Computed values

According to DFT-r2SCAN, monoclinic LaCN<sub>2</sub>F (P2<sub>1</sub>/m, no. 11) has a volume of the conventional unit cell (Z = 2) of 134.3 Å³.